Q: What does r2SCAN meta-GGA give for tetragonal La5ZnGa4 (P4/mmm, #123)?
A: The shear modulus μ is 26.6 GPa, the elastic modulus (E) is 68.4 GPa, the Poisson ratio (ν) is 0.29, the calculated density is 6.44 g cm⁻³, the bulk modulus (K) is 53.7 GPa and the Ranganathan–Ostoja-Starzewski anisotropy index is 1.1.

Task: estimate the r2SCAN meta-GGA result for orthorhombic ScRhAgAu (Pmmm, #47).
Answer: shear modulus μ 63.7 GPa, elastic modulus (E) 167 GPa, Poisson ratio (ν) 0.31, calculated density 11.4 g cm⁻³, bulk modulus (K) 150 GPa and Ranganathan–Ostoja-Starzewski anisotropy index 0.32

Q: What does r2SCAN meta-GGA give for Ni2HfSi (P63/mmc)?
A: The shear modulus μ is 104 GPa, the elastic modulus (E) is 264 GPa, the Poisson ratio (ν) is 0.28, the calculated density is 9.99 g cm⁻³, the bulk modulus (K) is 196 GPa and the Ranganathan–Ostoja-Starzewski anisotropy index is 0.02.

Q: What does r²SCAN+U give for rhombohedral BaNi3V2O8(OH)2 (R-3m, #166)?
A: The shear modulus μ is 41 GPa and the elastic modulus (E) is 108 GPa.

Q: What does r²SCAN+rVV10 give for orthorhombic ScTe2 (Immm, #71)?
A: The shear modulus μ is 28 GPa and the elastic modulus (E) is 73 GPa.

Q: What does r2SCAN meta-GGA give for tetragonal MgHf2Rh2 (P4/mbm, #127)?
A: The shear modulus μ is 44.5 GPa, the elastic modulus (E) is 121 GPa, the Poisson ratio (ν) is 0.36, the calculated density is 10.6 g cm⁻³, the bulk modulus (K) is 143 GPa and the Ranganathan–Ostoja-Starzewski anisotropy index is 0.53.

Q: What does r2SCAN meta-GGA give for orthorhombic Sm2Pt3Ge5 (Ibam, #72)?
A: The shear modulus μ is 44 GPa.

Task: estimate the r2SCAN meta-GGA result for tetragonal MoPd3Pt4 (I4/mmm, #139).
Answer: shear modulus μ 86.2 GPa, elastic modulus (E) 231 GPa, Poisson ratio (ν) 0.34, calculated density 16.4 g cm⁻³, bulk modulus (K) 238 GPa and Ranganathan–Ostoja-Starzewski anisotropy index 0.45

Task: estimate the r2SCAN meta-GGA result for trigonal Ca2Mg12In7 (P-3, #147).
Answer: shear modulus μ 21.7 GPa, elastic modulus (E) 55.4 GPa, Poisson ratio (ν) 0.28, calculated density 3.87 g cm⁻³, bulk modulus (K) 39.2 GPa and Ranganathan–Ostoja-Starzewski anisotropy index 1.3

Q: What does r2SCAN meta-GGA give for Rh4BiSb12 (Im-3)?
A: The shear modulus μ is 51.0 GPa, the elastic modulus (E) is 130 GPa, the Poisson ratio (ν) is 0.27, the calculated density is 8.38 g cm⁻³, the bulk modulus (K) is 96.1 GPa and the Ranganathan–Ostoja-Starzewski anisotropy index is 0.29.

Task: estimate the r2SCAN meta-GGA result for rhombohedral Mn3Cu3Ga2 (R3m, #160).
Answer: shear modulus μ 31 GPa and elastic modulus (E) 85 GPa

Q: What does r2SCAN meta-GGA give for orthorhombic Zn2SnSiN4 (Pmn21, #31)?
A: The shear modulus μ is 93 GPa and the elastic modulus (E) is 236 GPa.

Task: estimate the r2SCAN meta-GGA result for hexagonal Ti4AlC2As (P-6m2, #187).
Answer: shear modulus μ 91.3 GPa, elastic modulus (E) 229 GPa, Poisson ratio (ν) 0.26, calculated density 4.85 g cm⁻³, bulk modulus (K) 157 GPa and Ranganathan–Ostoja-Starzewski anisotropy index 0.46

Q: What does r2SCAN meta-GGA give for Ta3WMo8 (Immm)?
A: The shear modulus μ is 117 GPa, the elastic modulus (E) is 305 GPa, the Poisson ratio (ν) is 0.31, the calculated density is 12.8 g cm⁻³, the bulk modulus (K) is 262 GPa and the Ranganathan–Ostoja-Starzewski anisotropy index is 0.20.

Task: estimate the r²SCAN+rVV10 result for C6H5O4N3 (P-1).
Answer: shear modulus μ 5 GPa and elastic modulus (E) 14 GPa

Q: What does r2SCAN meta-GGA give for trigonal LuSnSbO6 (P312, #149)?
A: The shear modulus μ is 95 GPa and the elastic modulus (E) is 244 GPa.